Task: estimate the r2SCAN+U result for manganese metastannate [Pnma].
Answer: bulk over shear modulus 2.18, longitudinal sound speed 6.77 km/s, transverse sound speed 3.61 km/s, mean sound speed 4.03 km/s, Debye temperature 532 K and minimum lattice thermal conductivity 1.5 W/(m K)

Task: estimate the r²SCAN result for SrRhZn$_3$ [P4/nmm] (remark: metallic, and in good metals electrons carry most of the heat).
Answer: bulk over shear modulus 2.76, longitudinal sound speed 3.85 km/s, transverse sound speed 1.90 km/s, mean sound speed 2.14 km/s, Debye temperature 232 K and minimum lattice thermal conductivity 0.57 W/(m K)

Q: What does r2SCAN+rVV10 give for CaLa$_5$Se$_6$ [C2/m] (remark: metallic, and in good metals electrons carry most of the heat)?
A: The bulk over shear modulus is 1.97, the longitudinal sound speed is 4.46 km/s, the transverse sound speed is 2.45 km/s, the mean sound speed is 2.74 km/s, the Debye temperature is 269 K and the minimum lattice thermal conductivity is 0.57 W/(m K).

Task: estimate the r2SCAN+U result for quadruple perovskite TmCu₃Mn₄O₁₂ [No. 204] (remark: metallic, and in good metals electrons carry most of the heat).
Answer: bulk over shear modulus 2.06, longitudinal sound speed 7.38 km/s, transverse sound speed 4.00 km/s, mean sound speed 4.47 km/s, Debye temperature 629 K and minimum lattice thermal conductivity 1.9 W/(m K)

Q: What does r2SCAN+rVV10 give for FrSrAs [P4/nmm]?
A: The bulk over shear modulus is 2.28, the longitudinal sound speed is 2.49 km/s, the transverse sound speed is 1.31 km/s, the mean sound speed is 1.46 km/s, the Debye temperature is 126 K and the minimum lattice thermal conductivity is 0.24 W/(m K).

Task: estimate the r²SCAN result for ZrRh$_4$Zn$_3$ [P4/mmm] (remark: metallic, and in good metals electrons carry most of the heat).
Answer: bulk over shear modulus 2.43, longitudinal sound speed 5.41 km/s, transverse sound speed 2.79 km/s, mean sound speed 3.13 km/s, Debye temperature 384 K and minimum lattice thermal conductivity 1.0 W/(m K)

Q: What does r²SCAN give for Cs$_2$KRhF$_6$ [Fm$\bar{3}$m]?
A: The bulk over shear modulus is 2.08, the longitudinal sound speed is 3.79 km/s, the transverse sound speed is 2.05 km/s, the mean sound speed is 2.29 km/s, the Debye temperature is 257 K and the minimum lattice thermal conductivity is 0.63 W/(m K).

Q: What does r²SCAN give for Mg14AgAl [P4/mmm] (remark: metallic, and in good metals electrons carry most of the heat)?
A: The bulk over shear modulus is 2.76, the longitudinal sound speed is 5.31 km/s, the transverse sound speed is 2.62 km/s, the mean sound speed is 2.94 km/s, the Debye temperature is 315 K and the minimum lattice thermal conductivity is 0.76 W/(m K).

Task: estimate the r2SCAN+rVV10 result for La$_6$P$_2$SeS$_3$ [C2/m] (remark: metallic, and in good metals electrons carry most of the heat).
Answer: bulk over shear modulus 1.80, longitudinal sound speed 5.05 km/s, transverse sound speed 2.85 km/s, mean sound speed 3.17 km/s, Debye temperature 317 K and minimum lattice thermal conductivity 0.67 W/(m K)

Task: estimate the r²SCAN result for Ca$_2$Sc$_4$P$_3$O$_2$ [I4/mmm] (remark: metallic, and in good metals electrons carry most of the heat).
Answer: bulk over shear modulus 1.71, longitudinal sound speed 7.33 km/s, transverse sound speed 4.20 km/s, mean sound speed 4.67 km/s, Debye temperature 532 K and minimum lattice thermal conductivity 1.3 W/(m K)

Q: What does r2SCAN+U give for vanadium sesquioxide [Iba2]?
A: The bulk over shear modulus is 2.46, the longitudinal sound speed is 8.29 km/s, the transverse sound speed is 4.26 km/s, the mean sound speed is 4.77 km/s, the Debye temperature is 650 K and the minimum lattice thermal conductivity is 2.0 W/(m K).
When V2O3 (R-3c) is measured, the Debye temperature is 580 K. When V2O3 (α-Al2O3 type (trigonal), R-3c) is measured, the longitudinal speed of sound is 7.517 km/s (single crystal, 273 K, Hill average, ultrasonic pulse) and the transverse speed of sound is 4.058 km/s (single crystal, 273 K, Hill average, ultrasonic pulse).

Task: estimate the r²SCAN result for Sc$_6$As$_5$Te [C2/m] (remark: metallic, and in good metals electrons carry most of the heat).
Answer: bulk over shear modulus 1.46, longitudinal sound speed 5.78 km/s, transverse sound speed 3.46 km/s, mean sound speed 3.82 km/s, Debye temperature 411 K and minimum lattice thermal conductivity 0.92 W/(m K)

Q: What does r²SCAN give for CaH2P4O12 [P21/c]?
A: The bulk over shear modulus is 1.55, the longitudinal sound speed is 5.31 km/s, the transverse sound speed is 3.13 km/s, the mean sound speed is 3.47 km/s, the Debye temperature is 441 K and the minimum lattice thermal conductivity is 1.2 W/(m K).

Task: estimate the r²SCAN result for ZrCrCo [Amm2] (remark: metallic, and in good metals electrons carry most of the heat).
Answer: bulk over shear modulus 2.31, longitudinal sound speed 4.86 km/s, transverse sound speed 2.55 km/s, mean sound speed 2.85 km/s, Debye temperature 342 K and minimum lattice thermal conductivity 0.90 W/(m K)

Q: What does r²SCAN give for FeRhPd$_2$ [P4mm] (remark: metallic, and in good metals electrons carry most of the heat)?
A: The bulk over shear modulus is 3.13, the longitudinal sound speed is 4.96 km/s, the transverse sound speed is 2.35 km/s, the mean sound speed is 2.64 km/s, the Debye temperature is 324 K and the minimum lattice thermal conductivity is 0.91 W/(m K).

Task: estimate the r²SCAN result for Ca4GeS5 [I4].
Answer: bulk over shear modulus 1.56, longitudinal sound speed 6.10 km/s, transverse sound speed 3.59 km/s, mean sound speed 3.98 km/s, Debye temperature 418 K and minimum lattice thermal conductivity 0.92 W/(m K)